Simulation summary

[r²SCAN+rVV10] AcHIBr (R3m, rhombohedral): energy above the convex hull = 0.0 meV/atom, E_coh = 3.97 eV per atom, calculated density = 5.98 g/cc, ΔE_f with SOC = -1.681 eV per atom
[PET-OMAD-S (machine-learned potential)] AlGa2B3N2P4 (Cm, monoclinic), +1.5% biaxial strain parallel to (001), zero out-of-plane strain: strain-induced change in total energy = 5.700 meV/atom, average of the two in-plane principal stresses (tension taken as positive) = 4.569 GPa
[r²SCAN+rVV10] Ca2Pd3Bi4 (I4/mmm): density of states at the Fermi energy = 0.42 per eV per atom
[PET-OMat-S (machine-learned potential)] GaCoGe (F-43m, cubic) (remark: without LO-TO splitting): top zone-centre optical mode = 213 cm⁻¹
[r²SCAN+rVV10] P63mc AlN(11-20) on I-42d CuInSe2(101): work of separation W_sep = 0.742 J m⁻², minimum interfacial distance = 2.21 Å, potential step due to the interface dipole = -0.410 eV
[r²SCAN+rVV10] YLa2Te3 (Immm, orthorhombic): formation energy = -1.74 eV per atom
[DFT-r2SCAN] GaCdCuS3 (Cm, monoclinic): Ga-site bond length averaged over the 4 nearest neighbours = 2.311 Å
[DFT (LDA)] SnMgPb2Te4 (R3m, rhombohedral), -2% equibiaxial strain in (11-20): V/N = 29.5 Å³/atom
[r²SCAN+rVV10] Np3HgTl3S8 (P-1, triclinic): calculated smallest valence-to-conduction band separation at the same k-point = 0.14 eV, calculated E_g^SOC = 0.00 eV
[rev-vdW-DF2] SnPt2O6 (C2/m), +1.5% shear strain between [001] and [010] (remark: doubtful): direction-averaged hole mass m_h (harmonic mean) = 2.170 mₑ
[r²SCAN+rVV10] P212121 BaGeO3(001) on F-43m BeTe(100): work of separation W_sep = 1.26 J m⁻², minimum interfacial distance = 1.52 Å, potential step due to the interface dipole = -2.97 eV
[DFT-r2SCAN] MgCa5S6 (C2/m, monoclinic): Pugh's ratio B/G = 1.46, v_l = 6.83 km s⁻¹, shear sound velocity = 4.09 km s⁻¹, Debye sound velocity v_D = 4.52 km s⁻¹, Debye temperature T_D = 479 K, minimum lattice thermal conductivity = 1.1 W m⁻¹ K⁻¹